Formula, Space group, Method, Remark, Result
SrCa2Ni9, R-3m, PBEsol+DMFT, -, electronic specific heat coefficient Cel/T 76.73 mJ/(mol K²)
BaAg2SnSe3S, P1, r2SCAN+rVV10, -, constant-volume heat capacity at 50 K 98.4 J/(mol K); constant-volume heat capacity at 100 K 150.4 J/(mol K); constant-volume heat capacity at 200 K 183.2 J/(mol K); constant-volume heat capacity at 298 K 191.2 J/(mol K); constant-volume heat capacity at 600 K 197.6 J/(mol K); constant-volume heat capacity at 1000 K 198.4 J/(mol K)
Al2Rh3V, No. 123, r²SCAN, -, energy above hull (E_hull) 24 meV/atom; E_coh per atom 5.60 eV per atom; Fermi-level density of states 0.36 per eV per atom; bare linear specific-heat coefficient γb 5.10 mJ/(mol K²); theoretical density 8.55 g/cm^3
Ga2NiY, No. 166, PBEsol+DMFT, -, electronic specific heat coefficient Cel/T 4.984 mJ/(mol K²)
NbMnRuZn, F-43m, r²SCAN, -, energy above hull (E_hull) 51 meV/atom; E_coh per atom 4.55 eV per atom; Fermi-level density of states 0.59 per eV per atom; bare linear specific-heat coefficient γb 5.52 mJ/(mol K²); theoretical density 8.94 g/cm^3
La3SbS2, No. 71, r2SCAN+rVV10, -, energy above hull (E_hull) 57 meV/atom; E_coh per atom 5.70 eV per atom; Fermi-level density of states 0.47 per eV per atom; bare linear specific-heat coefficient γb 6.66 mJ/(mol K²); theoretical density 5.87 g/cm^3; DFT+SOC formation energy -2.095 eV per atom
V2NbScP2, No. 107, PBEsol+DMFT, -, electronic specific heat coefficient Cel/T 11.220 mJ/(mol K²)
Y4PSb3, Cmmm, GGA-PBEsol, -, lowest zone-centre optic mode frequency (negative when imaginary) 71.93 cm^-1; directionally averaged linear coefficient of thermal expansion (CTE) at 300 K 10.87 ppm/°C; Grüneisen parameter at 300 K 1.554; CP(T = 300 K) 194.88 J/(mol K); 298.15 K entropy 292.08 J/(mol K)
ordered Ni2Ge0.5Si0.5, No. 62, r²SCAN, -, energy above hull (E_hull) 9 meV/atom; E_coh per atom 4.92 eV per atom; Fermi-level density of states 0.22 per eV per atom; bare linear specific-heat coefficient γb 1.53 mJ/(mol K²); theoretical density 8.10 g/cm^3
PtNi8Zr3, No. 160, r²SCAN, -, energy above hull (E_hull) 29 meV/atom; E_coh per atom 5.50 eV per atom; Fermi-level density of states 0.67 per eV per atom; bare linear specific-heat coefficient γb 19.0 mJ/(mol K²); theoretical density 9.81 g/cm^3; DFT+SOC formation energy -0.499 eV per atom
EuOs2P2, I4/mmm, r²SCAN, -, vibrational entropy at 50 K 24.0 J/(mol K); vibrational entropy at 100 K 61.0 J/(mol K); vibrational entropy at 200 K 119.5 J/(mol K); vibrational entropy at 298 K 162.0 J/(mol K); vibrational entropy at 600 K 244.5 J/(mol K); vibrational entropy at 1000 K 307.0 J/(mol K)
TiSc2N3, No. 65, PBEsol+DMFT, -, electronic specific heat coefficient Cel/T 3.384 mJ/(mol K²)
Pu2Tl2Br7, No. 65, r2SCAN+U, -, energy above hull (E_hull) 27 meV/atom; Fermi-level density of states 0.77 per eV per atom; bare linear specific-heat coefficient γb 19.9 mJ/(mol K²); theoretical density 6.13 g/cm^3; total DOS at the Fermi energy calculated with SOC 0.86 per eV per atom
Pd3Bi alloyed with Fe at 5 of 24 Pd positions, -, r²SCAN, it fails the test of stability, relative volume of formation -14.0 %; enthalpy of formation from the elements -0.123 eV/atom; energy above the convex hull of competing phases 0.10 eV/atom
a-SbTe (atomic ratio Sb:Te = 15:85), -, r2SCAN+rVV10, a learned potential made the glass, vibrational contribution to the entropy at 300 K 6.23 k_B per atom; ZPE 15.9 meV/atom
TiNdGe, No. 129, r²SCAN, -, energy above hull (E_hull) 8 meV/atom; Fermi-level density of states 0.73 per eV per atom; bare linear specific-heat coefficient γb 5.16 mJ/(mol K²); theoretical density 6.46 g/cm^3; total magnetic moment without the 4f contribution 1.64 μB per formula unit
Cr4Ti2Si5, No. 72, r²SCAN, -, energy above hull (E_hull) 0.0 meV/atom; E_coh per atom 4.72 eV per atom; Fermi-level density of states 0.56 per eV per atom; bare linear specific-heat coefficient γb 14.4 mJ/(mol K²); theoretical density 5.28 g/cm^3
ZnPt6Cr, No. 123, r²SCAN, -, energy above hull (E_hull) 0.0 meV/atom; E_coh per atom 5.24 eV per atom; Fermi-level density of states 1.20 per eV per atom; bare linear specific-heat coefficient γb 22.64 mJ/(mol K²); theoretical density 18.1 g/cm^3; DFT+SOC formation energy -0.342 eV per atom
AgPd7, No. 225, PBEsol+DMFT, -, electronic specific heat coefficient Cel/T 42.432 mJ/(mol K²)
TiMoBi, Cmcm, r2SCAN+rVV10, -, energy above hull (E_hull) 80 meV/atom; E_coh per atom 4.61 eV per atom; Fermi-level density of states 0.94 per eV per atom; bare linear specific-heat coefficient γb 6.63 mJ/(mol K²); theoretical density 9.24 g/cm^3; DFT+SOC formation energy -0.098 eV per atom
Li2SiS3, No. 36, harmonic phonons in HSE06 (as a correction to r2SCAN's), -, "lattice vibrational entropy at 298 K from HSE06 harmonic phonons 138.6 J/(mol K); CV (298 K, harmonic, HSE06) 124.2 J/(mol K); upper-to-lower edge frequency ratio of the lowest phonon band gap (HSE06, 1 if no gap) 1.08; HSE06 hybrid-functional frequency of the top Gamma-point mode excluding the LO shift 598 cm^-1; HSE06 most negative phonon frequency (0 if no imaginary modes) 0 cm^-1; lowest ω_opt(Γ) from HSE06 (< 0 if imaginary) 95 cm^-1"
Pt3Rh5, No. 65, r²SCAN, -, energy above hull (E_hull) 7 meV/atom; E_coh per atom 5.55 eV per atom; Fermi-level density of states 1.50 per eV per atom; bare linear specific-heat coefficient γb 28.24 mJ/(mol K²); theoretical density 15.96 g/cm^3; DFT+SOC formation energy -0.024 eV per atom
Hf5Ge3, P63/mcm, r²SCAN, -, constant-volume heat capacity at 50 K 66.4 J/(mol K); constant-volume heat capacity at 100 K 137.6 J/(mol K); constant-volume heat capacity at 200 K 180.0 J/(mol K); constant-volume heat capacity at 298 K 190.4 J/(mol K); constant-volume heat capacity at 600 K 196.8 J/(mol K); constant-volume heat capacity at 1000 K 198.4 J/(mol K)
Zn4CuRu, No. 65, r²SCAN, -, energy above hull (E_hull) 106 meV/atom; E_coh per atom 2.73 eV per atom; Fermi-level density of states 0.35 per eV per atom; bare linear specific-heat coefficient γb 4.92 mJ/(mol K²); theoretical density 7.30 g/cm^3